Computed values

| crystal | symmetry | system | functional | remark | result | measured |
|---|---|---|---|---|---|---|
| BaReH9 | Cmcm | - | DFT-r2SCAN | - | isochoric heat capacity (50 K) 35 J/(mol K); isochoric heat capacity (100 K) 56 J/(mol K); isochoric heat capacity (200 K) 84 J/(mol K); isochoric heat capacity (298 K) 111 J/(mol K); isochoric heat capacity (600 K) 177 J/(mol K); isochoric heat capacity (1000 K) 223 J/(mol K) | - |
| YAgAu4 | F-43m | - | DFT-r2SCAN | - | energy above hull 85 meV/atom; cohesive energy 3.89 eV/atom; states at Fermi level 0.49 per eV per atom; unenhanced Sommerfeld coefficient 6.90 mJ/(mol K²); density 13.95 g/cm³; formation energy with spin-orbit coupling -0.474 eV/atom | - |
| Co2Si3 | P-3m1 | - | PBEsol+DMFT | - | electronic heat capacity coefficient γ 4.615 mJ/(mol K²) | - |
| La2RuPt3Si4 | P-4m2 | - | DFT-r2SCAN | - | energy above hull 0.0 meV/atom; cohesive energy 6.14 eV/atom; states at Fermi level 0.32 per eV per atom; unenhanced Sommerfeld coefficient 7.6 mJ/(mol K²); density 9.94 g/cm³; formation energy with spin-orbit coupling -1.149 eV/atom | - |
| Hg2CdS3 | Cc | - | r2SCAN+rVV10, harmonic, at constant volume | - | harmonic heat capacity at 298 K by r2SCAN 139.8 J/(mol K) | - |
| CsCl-type ScRu | - | - | DFT-PBEsol | - | mean linear thermal expansion coefficient at 300 K 8.962 10⁻⁶/K; mean Grüneisen parameter at 300 K 1.685; heat capacity at constant pressure at 300 K 48.52 J/(mol K); entropy at 298.15 K 63.20 J/(mol K) | - |
| Li3CrF6 | R3 | - | r2SCAN+U, quasi-harmonic to first order, at constant pressure, with the electrons' part, if any | - | heat capacity at constant pressure at 300 K by r2SCAN+U 210 J/(mol K) | - |
| Ta5Ru6Sb | Immm | - | DFT-r2SCAN | - | energy above hull 68 meV/atom; cohesive energy 7.04 eV/atom; states at Fermi level 0.61 per eV per atom; unenhanced Sommerfeld coefficient 17.2 mJ/(mol K²); density 14.3 g/cm³; formation energy with spin-orbit coupling -0.365 eV/atom | - |
| TiVO4 | I41md | - | PBEsol+DMFT | - | electronic heat capacity coefficient γ 37.734 mJ/(mol K²) | - |
| Sc2Ga9Al | P4/mmm | - | DFT-r2SCAN | - | energy above hull 74 meV/atom; cohesive energy 3.37 eV/atom; states at Fermi level 0.44 per eV per atom; unenhanced Sommerfeld coefficient 12.4 mJ/(mol K²); density 6.04 g/cm³ | - |
| Pd5Pt6Au | Immm | - | DFT-r2SCAN | - | energy above hull 34 meV/atom; cohesive energy 4.85 eV/atom; states at Fermi level 1.58 per eV per atom; unenhanced Sommerfeld coefficient 44.8 mJ/(mol K²); density 17.2 g/cm³; formation energy with spin-orbit coupling -0.026 eV/atom | - |
| Ti2Cr2AlC3 MAX phase | - | double counting: fixed, bands: r2scan, kelvin: 600 | r2SCAN+DMFT at 600 K with a fixed double counting | - | magnetic ions' share of the states at the poorer edge of the gap by DMFT, taken as 0 if there is no gap or a wide band sets it 0.00 %; electronic heat capacity coefficient by DMFT 16 mJ/(mol K²) | - |
| Pd5InAs | P4/mmm | - | DFT-r2SCAN | - | energy above hull 0.0 meV/atom; cohesive energy 4.21 eV/atom; states at Fermi level 0.15 per eV per atom; unenhanced Sommerfeld coefficient 2.52 mJ/(mol K²); density 10.6 g/cm³ | - |
| FeCo3Pt4 | Pmma | - | DFT-r2SCAN | - | energy above hull 14 meV/atom; cohesive energy 5.40 eV/atom; states at Fermi level 0.44 per eV per atom; unenhanced Sommerfeld coefficient 8.32 mJ/(mol K²); density 15.57 g/cm³; formation energy with spin-orbit coupling -0.193 eV/atom | - |
| Rh2Pt8Sn | C2/m | - | DFT-r2SCAN | - | energy above hull 37 meV/atom; cohesive energy 5.54 eV/atom; states at Fermi level 1.05 per eV per atom; unenhanced Sommerfeld coefficient 27.2 mJ/(mol K²); density 18.45 g/cm³; formation energy with spin-orbit coupling -0.109 eV/atom | - |
| HgP2 | R3m | - | r2SCAN+rVV10 | - | vibrational entropy (50 K) 32.4 J/(mol K); vibrational entropy (100 K) 57.9 J/(mol K); vibrational entropy (200 K) 93.6 J/(mol K); vibrational entropy (298 K) 118.8 J/(mol K); vibrational entropy (600 K) 167.7 J/(mol K); vibrational entropy (1000 K) 205.2 J/(mol K) | - |
| Nb3B4 | Immm | - | DFT-r2SCAN | - | energy above hull 0.0 meV/atom; cohesive energy 7.13 eV/atom; states at Fermi level 0.28 per eV per atom; unenhanced Sommerfeld coefficient 4.55 mJ/(mol K²); density 7.30 g/cm³ | density = 7.333 g/cm³ (D7b, orthorhombic, calculated from the unit cell) |
| β′-Ni2TiAl | - | - | DFT-r2SCAN | - | heat capacity at constant pressure at 300 K 94.8 J/(mol K); specific heat at 300 K 0.494 J/(g K); electrons part of heat capacity 2.4 J/(mol K) | - |
| U4Tc7Ge6 | Im-3m | - | DFT-r2SCAN | - | energy above hull 0.0 meV/atom; cohesive energy 5.71 eV/atom; states at Fermi level 0.50 per eV per atom; unenhanced Sommerfeld coefficient 20.1 mJ/(mol K²); density 11.95 g/cm³; formation energy with spin-orbit coupling -0.524 eV/atom | - |
| BaMg5In2 | Immm | - | DFT-r2SCAN | - | energy above hull 12 meV/atom; cohesive energy 2.17 eV/atom; states at Fermi level 0.36 per eV per atom; unenhanced Sommerfeld coefficient 6.88 mJ/(mol K²); density 3.65 g/cm³ | - |
| MgVO3 | Cmcm | - | a learned potential, harmonic, at constant volume, without any electrons' part, on a structure that the potential relaxed and DFT didn't | - | harmonic heat capacity at 298 K by a learned potential 88.5 J/(mol K) | - |
| LaMg3In2 | Immm | - | DFT-r2SCAN | - | energy above hull 42 meV/atom; cohesive energy 2.65 eV/atom; states at Fermi level 0.22 per eV per atom; unenhanced Sommerfeld coefficient 3.12 mJ/(mol K²); density 4.64 g/cm³ | - |
| Ti4Co2Al5 | P2/m | - | DFT-r2SCAN | - | energy above hull 106 meV/atom; cohesive energy 4.60 eV/atom; states at Fermi level 0.37 per eV per atom; unenhanced Sommerfeld coefficient 9.6 mJ/(mol K²); density 4.39 g/cm³ | - |
| YPdSi2 | Cmcm | - | DFT-r2SCAN | - | energy above hull 41 meV/atom; cohesive energy 5.24 eV/atom; states at Fermi level 0.31 per eV per atom; unenhanced Sommerfeld coefficient 2.96 mJ/(mol K²); density 5.83 g/cm³ | - |
| Sr3Pt2O6 | C2/c | - | DFT-r2SCAN | - | isochoric heat capacity (50 K) 48 J/(mol K); isochoric heat capacity (100 K) 111 J/(mol K); isochoric heat capacity (200 K) 186 J/(mol K); isochoric heat capacity (298 K) 224 J/(mol K); isochoric heat capacity (600 K) 260 J/(mol K); isochoric heat capacity (1000 K) 268 J/(mol K) | - |
| CaZrAs2 | R3m | - | DFT-r2SCAN | - | energy above hull 87 meV/atom; cohesive energy 4.70 eV/atom; states at Fermi level 0.17 per eV per atom; unenhanced Sommerfeld coefficient 1.60 mJ/(mol K²); density 4.96 g/cm³ | - |
| Fe3NiAl4 | P2/m | - | DFT-r2SCAN | - | energy above hull 37 meV/atom; cohesive energy 4.45 eV/atom; states at Fermi level 0.39 per eV per atom; unenhanced Sommerfeld coefficient 7.36 mJ/(mol K²); density 5.65 g/cm³ | - |
| amorphous Ti0.65Hf0.35O2 | - | - | r2SCAN+rVV10 | a learned potential made the glass | vibrational entropy at 300 K 2.16 k_B per atom; zero-point energy 72.7 meV/atom | - |
| Mn2B2Ga | Cmmm | - | PBEsol+DMFT | - | electronic heat capacity coefficient γ 18.160 mJ/(mol K²) | - |
| Ca2Cu3O5 | Cmmm | - | DFT-r2SCAN | - | vibrational entropy (50 K) 11 J/(mol K); vibrational entropy (100 K) 52 J/(mol K); vibrational entropy (200 K) 144 J/(mol K); vibrational entropy (298 K) 220 J/(mol K); vibrational entropy (600 K) 377 J/(mol K); vibrational entropy (1000 K) 500 J/(mol K) | - |
| ordered W0.5Mo0.5Ni | Pm | - | PBEsol+DMFT | - | electronic heat capacity coefficient γ 4.942 mJ/(mol K²) | - |
| Ta3Nb2In | C2/m | - | DFT-r2SCAN | - | energy above hull 62 meV/atom; cohesive energy 6.51 eV/atom; states at Fermi level 0.86 per eV per atom; unenhanced Sommerfeld coefficient 12.18 mJ/(mol K²); density 12.56 g/cm³; formation energy with spin-orbit coupling 0.006 eV/atom | - |